Within r2SCAN with HSE06 band edges, the Al_Zn defect in orthorhombic Cd2ZnO3 (space group Imm2, No. 44) (remark: further charges may be stable; Its formation energy is below zero at every Fermi level, so either the crystal takes up this defect in bulk, or a competing phase that would limit it isn't listed) is found to have a (0/+) charge transition level above the VBM of 1.25 eV and a donor ionization energy (0/+) of 0.01 eV. The Mg_Cu defect in orthorhombic CuScHfS4 (space group Imma, No. 74) was studied in hybrid DFT (HSE06) (remark: further charges may be stable), where its (0/+) charge transition level above the VBM equals 0.90 eV and its donor ionization energy (0/+) equals 0.00 eV. Within r2SCAN with HSE06 band edges, the Ba_Cu defect in trigonal BaCu2GeS4 (space group P3121, No. 152) (remark: further charges may be stable) is found to have a (-/+) charge transition level above the VBM of 1.79 eV and a (-/+) charge transition level below the CBM of 0.59 eV. Within r2SCAN with HSE06 band edges, the P_Ga defect in tetragonal Ga3AlP4 (space group I-42m, No. 121) (2a (0, 0, 0)) is found to have a (+/2+) charge transition level above the VBM of 1.02 eV, a (+/2+) charge transition level below the CBM of 1.27 eV, a (0/+) charge transition level above the VBM of 1.34 eV, a donor ionization energy (0/+) of 0.94 eV, an acceptor ionization energy (-/0) of 2.00 eV and a (-/0) charge transition level below the CBM of 0.29 eV. Within r2SCAN with HSE06 band edges, interstitial N in Y2(CN2)3 (space group R-3c) (remark: further charges may be stable) is found to have a (-/+) charge transition level above the VBM of 2.74 eV, a (-/+) charge transition level below the CBM of 2.48 eV and a (3-/-) charge transition level above the VBM of 4.88 eV. Mg_Ga–P_N in GaN was studied in DFT (r2SCAN) (remark: Mg_Ga–P_N can rearrange into a lower defect), where its acceptor ionization energy (-/0) equals 0.66 eV. Within DFT (r2SCAN), Nb_Ti–V_Ti in anatase TiO2 (space group I41/amd, No. 141) (remark: the host may rearrange around Nb_Ti–v_Ti(+2); the host may rearrange around Nb_Ti–v_Ti(+1)) is found to have a (+/2+) charge transition level above the VBM of 0.20 eV. The Mg_Sc defect in monoclinic NH4ScAs2O7 (space group P21/c, No. 14) was studied in r2SCAN with HSE06 band edges (remark: further charges may be stable; The perfect crystal gains by a distortion that a defect or a carrier set off in another calculation, so it is probably unstable at 0 K, and these numbers are for the undistorted form), where its acceptor ionization energy (-/0) equals 1.72 eV and its (-/0) charge transition level below the CBM equals 4.17 eV. The V_Zn defect in orthorhombic ZnPt3O6 (space group Cmmm, No. 65) was studied in hybrid DFT (HSE06) (remark: further charges may be stable), where its acceptor ionization energy (-/0) equals 0.05 eV, its (-/0) charge transition level below the CBM equals 1.18 eV, its (2-/-) charge transition level above the VBM equals 0.19 eV and its (2-/-) charge transition level below the CBM equals 1.04 eV. Within hybrid DFT (HSE06), Cd_In–Zn_In in InP (remark: Cd_In–Zn_In(-1) may not be converged) is found to have a (2-/-) charge transition level above the VBM of 0.32 eV and a (2-/-) charge transition level below the CBM of 1.03 eV. The Si_O defect in beta-Ga2O3 (space group C2/m, No. 12) (Wyck. 4i, x/a = 0.5, y/b = 0, z/c = 0.76) was studied in r2SCAN with HSE06 band edges (remark: further charges may be stable), where its (0/2+) charge transition level above the VBM equals 3.29 eV and its (0/2+) charge transition level below the CBM equals 0.89 eV. Within r2SCAN+rVV10 with HSE06 band edges, the O_i defect in monoclinic SrSeO3 (space group P21/c, No. 14) (remark: further charges may be stable) is found to have a (2-/0) charge transition level above the VBM of 3.44 eV and a (2-/0) charge transition level below the CBM of 2.45 eV.